Simulation summary

r2SCAN meta-GGA gives the Sn_Zn–v_O pair in zinc oxide (remark: Sn_Zn–v_O(+4) may not be converged) an energy of the lowest-lying structure found with net charge +4 and pair distance 3.23 Å, referenced to the closest pair of -0.38 eV, an energy of the lowest-lying structure found with net charge +4 and pair distance 3.79 Å, referenced to the closest pair of -0.73 eV and an energy of the lowest-lying structure found with net charge +4 and pair distance 4.57 Å, referenced to the closest pair of -0.72 eV.

r2SCAN meta-GGA predicts that the F_O–In_Ga pair in β-gallium oxide [C2/m] has an energy of the lowest-lying structure found with net charge +1 and pair distance 3.53 Å, referenced to the closest pair of -0.01 eV, an energy of the lowest-lying structure found with net charge +1 and pair distance 3.65 Å, referenced to the closest pair of 0.01 eV and an energy of the lowest-lying structure found with net charge +1 and pair distance 4.4 Å, referenced to the closest pair of 0.02 eV.